At the r2SCAN, calibrated level, FeMgGe2O6 [#15] shows an isomer shift of ⁵⁷Fe of 1.09 mm/s.